Calculated properties

Formula & Theory & Remark & Result \\
\hline
TaTe$_2$(20$\bar{1}$) (C2/m) covered by Rh(100) (Fm$\bar{3}$m) & r2SCAN+rVV10 & - & work of separation per unit area 2.03 J/m2; minimum atom–atom distance between film and substrate 2.53 Å; contact potential difference Φ(film) − Φ(substrate) 0.247 eV \\
GaN(100) (F$\bar{4}$3m) covered by In(001) (I4/mmm), fit 2 & r2SCAN+rVV10 & this method failed a lab check: work of separation & work of separation per unit area 2.56 J/m2 \\
Fm-3m SnTe(100) on R-3m SrNiF6(11-20) & r2SCAN+rVV10 & - & work of separation per unit area 1.49 J/m2; minimum atom–atom distance between film and substrate 1.97 Å; interfacial dipole shift -2.97 eV \\
V$_2$GaC(0001) (P6$_3$/mmc) covered by TiSi$_2$(010) (Cmcm) & r2SCAN+rVV10 & - & work of separation per unit area 4.99 J/m2; minimum atom–atom distance between film and substrate 2.36 Å; contact potential difference Φ(film) − Φ(substrate) -0.62 eV \\